formula, symmetry, system, theory, remark, result
tetragonal CuGaSe₂(110)/orthorhombic MoO₃(100) heterojunction, -, -, r2SCAN+rVV10 with HSE06 band edges, -, barrier height for holes going from CuGaSe₂ to MoO₃ 2.47 eV; barrier height for electrons going from MoO₃ to CuGaSe₂ 0.63 eV
amorphous Si₃N₄, -, "Nb_Si, site-to-site average", HSE06, this method missed its lab check in oxides; a learned potential made the glass, "unrelaxed charge transition level from E_VBM, +1 → 0 in the +1 geometry 2.66 eV; Ec − E_vert(+1→0) 1.55 eV; unrelaxed charge transition level from E_VBM, 0 → +1 in the 0 geometry 1.20 eV; Ec − E_vert(0→+1) 3.01 eV; unrelaxed charge transition level from E_VBM, 0 → -1 in the 0 geometry 3.82 eV; Ec − E_vert(0→-1) 0.39 eV"
Hg₂ZnSTe₂(100) surface, No. 119, t_film = 10.9 Å, r2SCAN, -, surface electron affinity 4.40 eV
RbCu₃SSe, No. 156, -, r2SCAN, -, softest optical mode frequency at q = 0 (negative if unstable) 67.71 cm-1
Ga₄AlSb₅, No. 160, -, r2SCAN and r2SCAN+rVV10, -, highest polar LO phonon frequency 332 cm-1
U₂Pu₃O₁₀, No. 12, -, r2SCAN+U, -, avg. Bader vol. (U) 15.8 Å^3; avg. Bader vol. (Pu) 15.5 Å^3; avg. Bader vol. (O) 12.2 Å^3
BaFeN₂(010) surface, No. 64, "top layer Fe, then 2 N", r2SCAN, -, magnetic moment within the atomic spheres of the uppermost Fe atoms 1.14 Bohr magnetons
Ta4Rh5Sb5, I-4, "(120) surface, ending in Ta4Rh5Sb5 over Ta4Rh5Sb5, from the bulk band edges", HSE06, -, surface electron affinity 3.42 eV